{"formula": "In5Bi3S12", "sg": "#12", "case": "Pr_Bi, site 4i at 0.32 0 0.77", "xc": "r2SCAN with HSE06 band edges", "ZPL energy for hole capture by the +1 charge state [eV]": 1.08}
{"formula": "Al5C3N", "sg": "P63mc", "case": "N on Al's site, site 2b at 1/3 2/3 0.89", "xc": "r2SCAN with HSE06 band edges", "remark": "further charges may be stable", "ZPL energy for hole capture by the -1 charge state [eV]": 1.45, "relaxation energy for hole capture in charge state -1 [eV]": 0.79, "mean phonon energy ħω for hole capture at q = -1 [meV]": 71, "ΔEb (classical, nonradiative hole capture, q = -1) [eV]": 0.14, "PL band maximum ħω_max for radiative capture of a VBM hole in charge state -1 [eV]": 0.66, "PL band width W(300 K) for hole capture by the -1 state [eV]": 0.60}
{"formula": "MoWSe4", "sg": "#187", "case": "Ni_W", "xc": "r2SCAN+rVV10 with HSE06 band edges", "remark": "further charges may be stable", "ZPL energy for hole capture by the -1 charge state [eV]": 0.73, "relaxation energy for hole capture in charge state -1 [eV]": 0.05, "PL band maximum ħω_max for radiative capture of a VBM hole in charge state -1 [eV]": 0.68, "PL band width W(300 K) for hole capture by the -1 state [eV]": 0.12}
{"formula": "ZnHgSe2", "sg": "#122", "case": "Se_i", "xc": "r2SCAN+rVV10 with HSE06 band edges", "0–0 transition energy for electron capture starting from charge state +1 [eV]": 0.60, "relaxation energy for electron capture in charge state +1 [eV]": 0.34}